Hf2MoPtSi2 in Pmn21 | PBEsol | conventional cell volume 192.9 Å³ | number of atoms in the cell 12 | volume per atom 16.08 Å³
CsCuS4Y2 in Cmcm, orthorhombic | r²SCAN | conventional cell volume 777.0 Å³ | number of formula units Z 4 | volume per atom 24.28 Å³
Sc3ZnAlIn in I4/mmm | BEEF-vdW | conventional cell volume 488.2 Å³ | number of atoms in the cell 24 | volume per atom 20.34 Å³
RhSn2 in Fm-3m, cubic | PBEsol | conventional cell volume (12 atoms) 252.3 Å³